Calculated properties

With r²SCAN, we obtain for Sc2C (Fd-3m) a magnetic moment per atom of 0.00 μB per atom.
Calculations on Mg2CoV2O8 (Cmce) with r2SCAN+U yield a magnetic moment per atom of 0.23 μB per atom.
Calculations on Y2FeIr3P4 (P-4m2) with r²SCAN yield a magnetic moment per atom of 0.00 μB per atom.
Calculations on La2NiO2 (I4/mmm) with r2SCAN+rVV10 (remark: doubtful: the cell's symmetry or starting geometry may have kept it from a lower structure) yield a magnetic moment per atom of 0.21 μB per atom.
Calculations on Ba4Cu3O7 (P42/mmc) with r2SCAN+U yield a magnetic moment per atom of 0.00 μB per atom.
Calculations on Hf6Ta3Sn4C6 (P-3m1) with GGA-PBEsol yield a magnetic moment per atom of 0.00 μB per atom.
Calculations on CoNi3In4 (Im-3m) with r2SCAN+rVV10 yield a magnetic moment per atom of 0.21 μB per atom.
Calculations on Mn4GeS8 (R-3m) with r²SCAN yield a magnetic moment per atom of 1.08 μB per atom.
With GGA-PBEsol, we obtain for MnFe2B4 (Immm) (remark: the magnetic order is undecided) a magnetic moment per atom of 0.07 μB per atom.
Calculations on HfCr5P3 (P21/m) with r²SCAN yield a magnetic moment per atom of 0.00 μB per atom.
Calculations on Fe2Pt3Cu (P4/mmm) with r²SCAN yield a magnetic moment per atom of 1.23 μB per atom.
With r2SCAN+U, we obtain for Rb2UBrCl6 (P1) a magnetic moment per atom of 0.10 μB per atom.